First-principles data

Crystal & Symmetry & Method & Highest magnetic moment on any atom [μB] & Magnetization [T] & Magnitude of the spin polarization at the Fermi level [%] & Energy of the lowest non-ferromagnetic order relative to the ferromagnetic state [meV per magnetic atom] \\
\hline
La2Tl & P63/mmc & PBE & 0.12 & 0.04 & 27 & 0.0 \\